DFT results

r2SCAN+rVV10 predicts that VMoTe$_{2}$Cl$_{2}$ [P3m1] has a unit-cell volume (6 atoms) of 143.3 Å³.

HSE predicts that rock-salt cadmium sulfide has a unit cell volume of 162.2 Å³ and a number of atoms in the cell of 8.

r²SCAN predicts that MgHfZn6 [Amm2] has a volume of the unit cell (16 atoms) of 252.0 Å³.

r²SCAN predicts that NaNiSi$_{2}$O$_{6}$ [C2/c] has a volume of the unit cell of 421.6 Å³ and a number of formula units Z of 4.

GGA-PBE predicts that Ni$_{2}$SSe [P$\bar{6}$m2] has a unit cell volume of 57.83 Å³ and a number of formula units Z of 1.

CHGNet 0.3.0 (machine-learned potential) predicts that HfZrVO$_{6}$ [P3m1] has a unit cell volume (9 atoms) of 94.65 Å³.

GGA-PBEsol gives CoFe [Imma] a unit cell volume of 87.21 Å³ and a number of formula units Z of 4.

GGA-PBE predicts that NiPdAs [P$\bar{6}$2m] has a volume of the unit cell of 128.6 Å³ and a number of atoms in the cell of 9.

PBEsol+D3(BJ) gives InGaPSb [Pmm2] a conventional cell volume (8 atoms) of 207.4 Å³.

PBE+D3(BJ) gives WMoS3Te [P3m1] a unit cell volume of 112.6 Å³ and a number of atoms in the cell of 6.

GGA-PBEsol predicts that SnSe (tin selenide) [I4/m] has a unit cell volume of 506.5 Å³ and a number of atoms in the cell of 16.

rev-vdW-DF2 gives 2H-tungsten diselenide a cell volume of 123.7 Å³ and a number of formula units Z of 2.